Compound & Symmetry & Theory & CIE 1976 lightness & a* coordinate in CIELAB color space & CIELAB b* & C* value in CIELAB color space \\
\hline
SrPd3S4 & Pm-3n & r2SCAN & 70 & 0.00 & -1 & 1 \\
Ta6Rh5Pt & Immm & r2SCAN & 81 & -4 & 1 & 4 \\
cubic quadruple perovskite CdMn7O12 & - & r²SCAN+U & 46 & -3 & 1 & 3 \\
La2Pt3AlGe4 & P-4m2 & r2SCAN & 74 & 0.00 & -2 & 2 \\